Calculated properties

RuP (P21/c) | r2SCAN | cell volume V (24 atoms) 322.6 Å³
face-centered cubic titanium | SCAN | cell volume V 68.97 Å³ | number of atoms in the cell 4
LiBaInSb2 (I-4m2, No. 119) | LDA | cell volume V (10 atoms) 279.7 Å³ | volume per atom 27.97 Å³
Cu3Sn (P6_3/mmc, No. 194) | HSE06 | cell volume V (Z = 2) 115.5 Å³ | volume per atom 14.44 Å³
CoMoN2 (P6_3mc, No. 186) | HSE06 (remark: doubtful) | cell volume V (8 atoms) 82.25 Å³ | volume per atom 10.28 Å³
Sr2TiSiO6 (P2_12_12_1, No. 19) | r2SCAN | cell volume V (80 atoms) 1082 Å³ | volume per atom 13.52 Å³
NiCu6 (Fmmm, No. 69) | r2SCAN | cell volume V 316.6 Å³ | number of formula units Z 4
Mn4Al11 (P-1) | r2SCAN | cell volume V 213.0 Å³ | number of atoms in the cell 15
Ru2CuAl6 (C2/m, No. 12) | PBEsol | cell volume V (18 atoms) 249.3 Å³ | volume per atom 13.85 Å³
Mg6RhPt (I4/mmm) | r2SCAN | cell volume V (16 atoms) 298.4 Å³ | volume per atom 18.65 Å³
D022 MoNi3 | SevenNet-0 (machine-learned potential) | cell volume V 95.12 Å³ | number of formula units Z 2
ordered Sn0.5Ge0.5 (F-43m, No. 216) | PBE | cell volume V 239.0 Å³ | number of atoms in the cell 8
HfTaMo2Ge2 (P4mm, No. 99) | LAK | cell volume V 103.8 Å³ | number of formula units Z 1 | volume per atom 17.30 Å³
SrLaNiH5 (P2_1/c, No. 14) | r2SCAN | cell volume V 430.7 Å³ | number of atoms in the cell 32
RbAg (Pm-3m, No. 221) | r2SCAN | cell volume V 76.18 Å³ | number of atoms in the cell 2
CaMg7Ge4 (P-43m, No. 215) | PET-OMAD-S (machine-learned potential) | cell volume V 269.3 Å³ | number of formula units Z 1